Calculated properties

Crystal, Space group, Theory, Result
VBe2N3, "P1, No. 1", DFT (r2SCAN), volume of the unit cell (30 atoms) 259.8 Å³; volume per atom 8.660 Å³
ZnRuTi2, "P4/mmm, No. 123", hybrid DFT (HSE06), volume of the conventional unit cell 59.07 Å³; number of atoms in the cell 4; volume per atom 14.77 Å³
In4SbP3, "P-43m, No. 215", PBE+D3(BJ), unit cell volume 223.7 Å³; number of formula units Z 1; volume per atom 27.97 Å³
YbAgRb2Cl6, "Fm-3m, No. 225", r²SCAN+rVV10, volume of the conventional unit cell (40 atoms) 1142 Å³
tetragonal MnLiO2, "I41/amd, No. 141", r²SCAN+U, volume of the conventional unit cell 295.7 Å³; number of atoms in the cell 32
HfOS, P63mc, r²SCAN+rVV10, unit cell volume 93.42 Å³; number of formula units Z 2; volume per atom 15.57 Å³
Al2SrBa, "Cmcm, No. 63", r²SCAN+rVV10, unit cell volume 631.8 Å³; number of atoms in the cell 16
VRh, P4/mmm, DFT (r2SCAN), unit cell volume (Z = 1) 26.80 Å³
Zn2Mg3Ca4, "C2/m, No. 12", DFT (r2SCAN), cell volume V (Z = 2) 513.9 Å³
TaC, "P63/mmc, No. 194", DFT (r2SCAN), volume of the conventional unit cell 52.37 Å³; number of formula units Z 2
CSiO4, "P-3m1, No. 164", MACE-MPA-0 (machine-learned potential), unit-cell volume 165.1 Å³; number of atoms in the cell 12
Al3Zr3C5, "P63/mmc, No. 194", DFT (r2SCAN), volume of the unit cell 268.2 Å³; number of atoms in the cell 22
MoVNb2Ta2N6, "P-6, No. 174", DFT (r2SCAN), cell volume (Z = 1) 131.9 Å³
La2O3, "Pbcn, No. 60", SevenNet-l3i5 (machine-learned potential), unit cell volume 348.1 Å³; number of formula units Z 4
TlBr, "F-43m, No. 216", r²SCAN+rVV10, unit cell volume 397.0 Å³; number of formula units Z 4
PdEu2Si3, "P6/mmm, No. 191", DFT (r2SCAN), unit cell volume 256.8 Å³; number of atoms in the cell 12